{"formula": "indium phosphide (InP)", "case": "pair made of a magnesium dopant on an indium site and a hydrogen interstitial", "xc": "HSE06", "binding energy (positive if they attract) (Mg_In(-1) + H_i(+1) → Mg_In–H_i(0)) [eV]": 0.67}
{"formula": "NiZr₄", "sg": "P-1", "xc": "r2SCAN", "interband ε2 (0.5 eV)": 101, "interband ε2 (0.75 eV)": 71, "interband ε2 (1 eV)": 53, "interband ε2 (1.25 eV)": 41, "interband ε2 (1.5 eV)": 34, "interband ε2 (2 eV)": 24}
{"formula": "Ir₃Ge", "sg": "I4/mcm", "xc": "HSE06", "elastic Debye temperature [K]": 370.8}
{"formula": "Ca2Pt2InSn3", "sg": "Cm", "xc": "r2SCAN", "unscreened plasma energy of free electrons [eV]": 4.21, "least unscreened plasma energy over polarisations [eV]": 3.78, "lowest plasmon [eV]": 13.12, "sunlight absorbed by an opaque piece [%]": 44, "daylight through a 10 nm film [%]": 24, "width of hyperbolic range [eV]": 0.00}
{"formula": "YbCs₂BrCl₃", "sg": "I4mm", "xc": "r²SCAN+rVV10", "energy above hull [meV/atom]": 10, "cohesive energy [eV/atom]": 3.76, "density [g/cm³]": 4.16, "formation energy with spin-orbit coupling [eV/atom]": -2.430}
{"formula": "NaRb₃Cs₂Cl₆", "sg": "C2/m", "xc": "r²SCAN+rVV10", "energy above hull [meV/atom]": 56, "cohesive energy [eV/atom]": 3.31, "density [g/cm³]": 3.00}
{"formula": "AlTaZrC", "sg": "P-6m2", "xc": "HSEsol", "density of states within about 0.2 eV of the Fermi level [states/eV per atom]": 0.296}
{"formula": "MnLi₂F₅", "sg": "C2/c", "xc": "r²SCAN+U", "formation energy [eV/atom]": -3.00}
{"formula": "Nb₄C₃", "sg": "C2/m", "case": "spin-orbit: if heavy", "xc": "linear response in r²SCAN", "electron-phonon coupling λ": 0.44}
{"formula": "Ca2PdPt4Sb3", "sg": "P-4m2", "xc": "r2SCAN", "interband ε2 (3 eV)": 8.5, "interband ε2 (5 eV)": 6.6}
{"formula": "Sb₂TeS₂", "sg": "R-3m", "xc": "r²SCAN+rVV10", "field gradient Vzz (Sb) [×10²¹ V/m²]": -0.37, "field gradient's asymmetry (Sb)": 0.00, "quadrupole coupling size (Sb) [MHz]": 4.88, "highest NQR line (Sb) [MHz]": 1.46, "field gradient Vzz (Te) [×10²¹ V/m²]": 22.1, "field gradient's asymmetry (Te)": 0.00}
{"formula": "metacinnabar (mercury sulfide)", "case": "(001)-plane biaxial strain: +3%, cell clamped out of plane", "xc": "LDA+SOC", "energy relative to the unstrained cell [meV/atom]": 18.05, "mean in-plane stress, positive in tension [GPa]": 3.748}
{"formula": "Sr3Ce2UN6", "sg": "C2/m", "xc": "r2SCAN", "states at the Fermi level [per eV per atom]": 0.66}
{"formula": "InCu₂Ca₂", "sg": "Cmmm", "xc": "r2SCAN", "states at the Fermi level per eV per atom of its element (Ca 3d)": 0.46, "states at the Fermi level per eV per atom of its element (Cu 3d)": 0.071, "states at the Fermi level per eV per atom of its element (In 5s)": 0.042, "states at the Fermi level per eV per atom of its element (In 5p)": 0.90}
{"formula": "RuHoGe", "sg": "Pnma", "xc": "r2SCAN", "electrons per atom (filled shells, Ho 5d)": 2.1, "band centre from the Fermi level (filled shells, Ho 5d) [eV]": -2.35, "electrons per atom (filled shells, Ru 4d)": 7.5, "band centre from the Fermi level (filled shells, Ru 4d) [eV]": -2.04, "electrons per atom (filled shells, Ge 4s)": 1.3, "band centre from the Fermi level (filled shells, Ge 4s) [eV]": -9.10}
{"formula": "AgCu(SeO4)2", "sg": "P-1", "xc": "r2SCAN", "electron effective mass [m_e]": 4.80}